compound & space group & functional & atomic volume [Å^3/atom] \\
\hline
Th2CuAgN2Te2 & P-4m2 & r²SCAN & 21.3 \\
Cd31GeSe24S8 & Cm & HSEsol & 27.1 \\